Simulation summary

NaBa4Sb3O12 (Im-3m), point defect Si_Sb / r²SCAN with HSE06 band edges (remark: further charges may be stable) / PL FWHM (300 K, electron capture, initial charge 0) 0.73 eV
Zn2FeNpO6 (P-1) / r²SCAN+U / saturation magnetisation μ_0M_s 0.49 T
GeHfO3 (P2_1/m) / r²SCAN / crystal density 7.421 g/cm^3 / mean nearest-neighbour distance 2.060 Å / a-axis length 5.398 Å / cell length b 3.320 Å / cell length c 7.801 Å / conventional unit cell angle β 106.8 °
amorphous Si61Al39 oxide / r²SCAN+rVV10 (remark: a learned potential made the glass; this method failed its lab check; its conductivities tend to be low) / κAF(600 K) 1.12 W m⁻¹ K⁻¹
La3Cu3Ga8 (Immm) / r²SCAN / average QTAIM atomic volume of La 21.7 Å3 / average QTAIM atomic volume of Cu 16.1 Å3 / average QTAIM atomic volume of Ga 19.2 Å3
K2Hf(OH)6 (R-3) / r²SCAN+rVV10 / unsigned quadrupole coupling constant (QCC) of Hf 503 MHz / highest Hf NQR frequency 108 MHz / EFG Vzz (O) 10.2 ×10²¹ V/m² / EFG asymmetry parameter η at the O site 0.20 / unsigned quadrupole coupling constant (QCC) of O 6.30 MHz / highest O NQR frequency 1.87 MHz
Ir6NiGa5, (001) film, about 13 Å thick ({110} on the underlying cubic axes) / GGA-PBEsol / magnetic moment 0.06 Bohr magnetons per atom
Ba6SbSe4 (Cmcm) / r²SCAN+rVV10 / magnetic moment 0.09 Bohr magnetons per atom
La4RuSeS2 (P2/m) / r²SCAN+rVV10 / volume per atom 26.8 Å^3/atom
ZrTaVO6 (P4_2nm), evaluated at temperature T = 600 K / r²SCAN+U / 50% quantile of the κL-weighted phonon frequency distribution 74 cm-1 / 90% quantile of the κL-weighted phonon frequency distribution 232 cm-1
Cr2Rh3 (I4/mmm) / r²SCAN / interband ε2 at 0.5 eV 160 / interband ε2 at 0.75 eV 98 / interband ε2 at 1 eV 73 / interband ε2 at 1.25 eV 60 / interband ε2 at 1.5 eV 46 / interband ε2 at 2 eV 28
Sr2Zr3O8 (C2/m), point defect Li_Sr / HSE (remark: further charges may be stable) / (1+/1−) transition level above the valence band 0.94 eV / (1+/1−) transition level below the conduction band 4.57 eV
SrCoRuO5 (C2/c) / r²SCAN+U / volume per atom 12.9 Å^3/atom
SrAuSn (P4/nmm) / r²SCAN+SOC / density of states within about 0.2 eV of the Fermi energy 0.547 states/eV per atom
Pt6Zn2B (Fm-3m) / r²SCAN / C11 296 GPa / C12 187 GPa / C44 55.2 GPa
Rb2CrNpS4 (P2/m) / HSE / theoretical band gap 0.42 eV